formula; symmetry; functional; result
CoTi4Ge3; I4/mcm; DFT (r2SCAN); unit cell volume (32 atoms) 475.1 Å³
Zr2CrO6; P-1; r2SCAN+U; "unit cell volume (Z = 1) 97.11 Å³; volume per atom 10.79 Å³"
InAg2Ge; Fm-3m; DFT-PBEsol; unit cell volume (Z = 4) 303.2 Å³
AlTi6C4; Cmcm; DFT (r2SCAN); unit cell volume (Z = 4) 531.5 Å³
Y-caesium tin iodide; -; r2SCAN+rVV10; "unit cell volume 867.0 Å³; number of formula units Z 4; volume per atom 43.35 Å³"
AgInGa4Te4Se4; P-42m; DFT-PBEsol; "unit cell volume 387.9 Å³; number of atoms in the cell 14; volume per atom 27.71 Å³"
AlMn3Cr2; P4/mmm; SOGGA; "unit cell volume 66.13 Å³; number of atoms in the cell 6"
Ge; P43212; GFN1-xTB (tight binding); "unit cell volume (12 atoms) 268.3 Å³; volume per atom 22.36 Å³"
Zn12Mg3GeF32; C2; r2SCAN+rVV10; "unit cell volume 1085 Å³; number of formula units Z 2"
NiAl2ZrN4; C2/m; DFT (r2SCAN); "unit cell volume 684.2 Å³; number of formula units Z 8; volume per atom 10.69 Å³"
MgGdBO4; Pnma; DFT (r2SCAN); unit cell volume (28 atoms) 280.3 Å³
TaPd; P4/nmm; DFT-PBEsol; "unit cell volume 64.45 Å³; number of atoms in the cell 4; volume per atom 16.11 Å³"
Nb4PdCo2Se12; C2/m; r2SCAN+rVV10; "unit cell volume (38 atoms) 810.5 Å³; volume per atom 21.33 Å³"
ordered Cd0.5Zn0.5Te; P-4m2; DFT-PBE; unit cell volume (4 atoms) 129.0 Å³
cristobalite-type germanium oxide; P41212; DFT (r2SCAN); "unit cell volume 176.6 Å³; number of atoms in the cell 12; volume per atom 14.72 Å³"
TaPbCsO5; C2/m; DFT (r2SCAN); unit cell volume (Z = 4) 555.2 Å³